According to PET-MAD-S 1.6 (machine-learned potential), Be2Ge2P3Sb in C2 (on the lattice of Be2Ge2P3As) has a shear modulus (Hill average) of 55.68 GPa, a Young's modulus (Hill average) of 139.9 GPa, a Poisson's ratio (Hill average) of 0.256, a longitudinal speed of sound in a polycrystal of 6.266 km/s, a transverse speed of sound in a polycrystal of 3.587 km/s and an elastic Debye temperature of 451.6 K.
According to HSE, orthorhombic Sr2NiSi (strontium nickel silicide) in Amm2 has a sizes of the largest moments within atomic spheres (Ni) of 0.26 μB.
According to r2SCAN+rVV10, orthorhombic La3PTe2 in Immm has a permittivity at 633 nm (ε1) of 4.2 and a permittivity at 633 nm (ε2) of 2.0.
According to r²SCAN, Si at infinite dilution in L10 PdMn in P4/mmm (remark: it replaces Mn) has a heat of solution at saturation of 0.86 eV and a change of volume of -1.6 Å³ per solute atom.
According to r²SCAN, tetragonal PrMn2Si2 (praseodymium manganese silicide) in I4/mmm has a shear modulus of 69 GPa and a Young's modulus of 164 GPa.
At the r²SCAN level, a neutral C vacancy in orthorhombic Y4C5 (yttrium carbide) in Pbam (Wyckoff site 4h, x = 0.1, y = 0.66, z = 0.5, carbon-rich growth) shows a unrelaxed formation energy of 1.72 eV.
According to SOGGA, SrPd2P2 in I4/mmm has a density of states within about 0.2 eV of the Fermi level of 0.362 states/eV per atom.
According to r²SCAN, a neutral Rb vacancy in Rb2TiF6 in P63mc (site 2b at 1/3 2/3 0.23, Rb-rich) has a formation energy of 7.79 eV.